Computed values

| Crystal | Case | Theory | κL along a in a single 100 nm grain [W/(m·K)] | κL along b in a single 100 nm grain [W/(m·K)] | Lattice thermal conductivity along the c axis within a single 100 nm grain [W/(m·K)] |
|---|---|---|---|---|---|
| CdI2-type CoBr₂ | at 300 kelvin | r2SCAN+U+rVV10 | 4.0 | 4.0 | 0.51 |